{"formula": "Au₅In₂", "sg": "C2/c, no. 15", "case": "(100) surface, 13.1 Å film", "xc": "HISS", "computed band gap [eV]": 0.00}
{"formula": "monoclinic aluminium niobate", "sg": "C2/m, no. 12", "xc": "GW (G0W0@r²SCAN)", "computed band gap [eV]": 5.44}